DFT results

Sn2Ge3SSe4 (space group R3m) / r2SCAN / volume of the conventional unit cell (hexagonal axes) 745.9 Å³ / number of formula units Z 3
KCu2Cl4 (space group Fddd, #70) / r2SCAN+rVV10 / volume of the conventional unit cell (Z = 8) 1331 Å³
HfZrO4 (space group Pban, #50) / PBEsol / volume of the conventional unit cell 131.3 Å³ / number of atoms in the cell 12
Ba4AgZn (space group P4/mmm, #123) / r2SCAN+SOC / volume of the conventional unit cell (Z = 1) 263.8 Å³
Ru3PtAl4 (space group R-3m, #166) / TM / volume of the conventional unit cell (hexagonal axes) 319.4 Å³ / number of formula units Z 3
Sb2S3 (space group Pnma, #62) / HSE06+D3 / volume of the conventional unit cell 459.6 Å³ / number of formula units Z 4 / volume per atom 22.98 Å³
VOF (space group P2_13, #198) / r2SCAN+rVV10 / volume of the conventional unit cell (12 atoms) 117.2 Å³
TiAg4Al (space group Cmmm, #65) / PET-MAD-S 1.6 (machine-learned potential) / volume of the conventional unit cell (12 atoms) 199.1 Å³ / volume per atom 16.59 Å³
BeMnGeTe4 (space group I-4, #82) / r2SCAN+rVV10 / volume of the conventional unit cell 408.0 Å³ / number of formula units Z 2 / volume per atom 29.14 Å³
Ta2Si (space group I4/mcm) / PBEsol / volume of the conventional unit cell 189.5 Å³ / number of atoms in the cell 12
GeBi2S2Te2 (space group R3m) / LDA / volume of the conventional unit cell (hexagonal axes, 21 atoms) 551.3 Å³
CsPdI3 (space group C2/m, #12) / LDA / volume of the conventional unit cell (Z = 4) 782.4 Å³